Calculated properties

Compound, Space group, Case, Method, Result
TaMo2Se6, "Cm, no. 8", -, rVV10, atomic volume 21.7 Å3/atom
alpha-Al2O3, -, vacancy–chlorine complex (V_O–Cl_O), hybrid DFT (HSE06), ε(3+/2+) − E_v 3.33 eV; E_c − ε(3+/2+) 4.78 eV; ε(2+/+) − E_v 3.55 eV; E_c − ε(2+/+) 4.56 eV; ε(+/0) − E_v 6.64 eV; E_c − ε(+/0) 1.47 eV